crystal  symmetry  method  theoretical smallest valence-to-conduction band separation at the same k-point [eV]
Ca3Ni2Si4O14  No. 15  hybrid DFT (HSE06)  2.75